InBN2 [P-4m2] by GGA-PBEsol (remark: doubtful) => mean electronic dielectric constant ε∞ 8.102, static refractive index n(0) averaged over directions 2.846
Rb4I3F [Pm-3m, cubic] by GGA-PBEsol => mean electronic dielectric constant ε∞ 2.636, static refractive index n(0) averaged over directions 1.624, refractive index difference ne − no 0.000
Na3Li3Sb2 [P-6m2, hexagonal] by GGA-PBEsol (remark: doubtful) => mean electronic dielectric constant ε∞ 8.630, static refractive index n(0) averaged over directions 2.938
fluorite TiO2 [Fm-3m, cubic] by GGA-PBEsol => mean electronic dielectric constant ε∞ 10.03, static refractive index n(0) averaged over directions 3.167, refractive index difference ne − no 0.000; vs experimental value: TiO2 (phase not stated): refractive index = 2.72 (powder, at 589 nm, pigment); TiO2 (rutile, P42/mnm): electronic permittivity = 7, size of the birefringence = 0.287 (at 589 nm)
ScInN2 [P3m1, trigonal] by GGA-PBEsol (remark: doubtful) => mean electronic dielectric constant ε∞ 7.321, lattice thermal conductivity (κxx + κyy + κzz)/3 at room temperature 37.53 W/mK, lattice thermal conductivity perpendicular to the c axis at room temperature 45.41 W/mK, phonon thermal conductivity along the c-axis at room temperature 21.76 W/mK, orientation-averaged phonon thermal conductivity at room temperature for isotopically pure material 37.62 W/mK, static refractive index n(0) averaged over directions 2.706
NaLi5S3 [Imm2, orthorhombic] by GGA-PBEsol => mean electronic dielectric constant ε∞ 3.868, static refractive index n(0) averaged over directions 1.967
rocksalt CaS, at 4 GPa by GGA-PBEsol => mean electronic dielectric constant ε∞ 5.382, static refractive index n(0) averaged over directions 2.320, refractive index difference ne − no 0.000
B2NP [P-4m2, tetragonal] by GGA-PBEsol (remark: doubtful) => mean electronic dielectric constant ε∞ 8.393, static refractive index n(0) averaged over directions 2.897
In2AlPAs2 [I-4m2] by GGA-PBEsol (remark: doubtful) => mean electronic dielectric constant ε∞ 12.69, lattice thermal conductivity (κxx + κyy + κzz)/3 at room temperature 19.94 W/mK, lattice thermal conductivity perpendicular to the c axis at room temperature 22.59 W/mK, phonon thermal conductivity along the c-axis at room temperature 14.63 W/mK, orientation-averaged phonon thermal conductivity at room temperature for isotopically pure material 19.99 W/mK, static refractive index n(0) averaged over directions 3.562
zinc-blende CdS [F-43m], +1.5% biaxial strain in the (001) plane by GGA-PBEsol (remark: doubtful) => mean electronic dielectric constant ε∞ 6.474, lattice thermal conductivity (κxx + κyy + κzz)/3 at room temperature 16.27 W/mK, lattice thermal conductivity perpendicular to the c axis at room temperature 16.64 W/mK, phonon thermal conductivity along the c-axis at room temperature 15.51 W/mK, orientation-averaged phonon thermal conductivity at room temperature for isotopically pure material 17.17 W/mK, static refractive index n(0) averaged over directions 2.544; vs experimental value: unstrained CdS (greenockite, P63mc): thermal conductivity = 14 W/(m K) (in the basal plane); unstrained CdS (hawleyite, F-43m): refractive index = 2.5 (at 589 nm); unstrained CdS (phase not stated): thermal conductivity = 16 W/(m K) (300 K, lattice part); unstrained CdS (wurtzite, P63mc): thermal conductivity = 0.2 W/(cm K) (along c); unstrained CdS (zincblende, F-43m): electronic permittivity = 5.27
TaNb3Ru4Sb4 [P-43m, cubic] by GGA-PBEsol (remark: doubtful) => mean electronic dielectric constant ε∞ 21.76, static refractive index n(0) averaged over directions 4.665
cubic BaZrO3 [Pm-3m] by LDA => mean electronic dielectric constant ε∞ 4.930; vs experimental value: electronic permittivity = 4